DFT results

We ran PBEsol+DMFT on chromium titanium aluminium carbide (No. 194) (at 20 GPa) and found that its highest long-lived on-site d-electron moment in the paramagnetic (PM) phase is 0.367 μB, its maximum instantaneous local moment of a d shell is 1.902 μB and its effective mass enhancement is 1.353.
When Ga4Cu4Mg3 (No. 71) is calculated with r²SCAN, the interband ε_2 at 3 eV is 12 and the interband ε_2 at 5 eV is 3.9.
We ran r²SCAN on SrRa5O6 (No. 12) and found that its effective mass of holes in the [10−1] direction is 0.40 m₀, its effective mass of holes in the [101] direction is 4.3 m₀ and its m_h* (∥ b) is 6.0 m₀.
We ran r²SCAN+U on NiLa2Ba2Te2O12 (No. 148) and found that its hydrostatic pressure coefficient of the energy gap is 26.4 meV/GPa, its theoretical volume deformation potential of the band gap a_V is -2.82 eV, its theoretical logarithmic volume derivative of the minimum direct bandgap is -2.82 eV, its logarithmic derivative of the magnetic moment with respect to volume is 0.02 and its incompressibility K is 107 GPa.
We ran WC+SOC on In4AgY5 (No. 123) and found that its density of states N(E) averaged over approximately E_F ± 0.2 eV is 0.738 states/eV per atom.
We ran r²SCAN + SOC on LiMgAuSn (F-43m) (remark: The undoped crystal's own electrons and holes change the coefficient by 10 μV/K or more up to 10²⁰ per cm³ at 300 K, up to 10²¹ at 600 K and up to 10²¹ at 900 K, and the second set's often at heavier doping and lower temperature too. Those values, of which some even have their sign reversed, hang on the overlap, and on giving electrons and holes the same relaxation time. r2SCAN can close a real gap. HSE06 gives these bands no gap) and found that its Seebeck coefficient at zero doping and 300 K with 1/τ(E) ∝ DOS(E) is 5 uV/K, its Seebeck coefficient at zero doping and 600 K with 1/τ(E) ∝ DOS(E) is 12 uV/K and its Seebeck coefficient at zero doping and 900 K with 1/τ(E) ∝ DOS(E) is 21 uV/K.
We ran r²SCAN on VCrNiIr (Pmmm) and found that its unscreened Drude ħω_p is 5.35 eV, its smallest principal value of unscreened ħω_p is 4.89 eV, its lowest-energy plasmon is 12.32 eV, its solar-weighted absorptance of an optically thick sample is 35 %, its visible light transmittance of a 10 nm film is 9 % and its width of the energy range where the principal components of Re ε differ in sign is 0.00 eV.
We ran LDA on O substituting for F in RbScHgF6 (P312) (16.7% O) (remark: doubtful) and found that its theoretical maximum bandgap in the neighbourhood of the Fermi energy is 2.945 eV.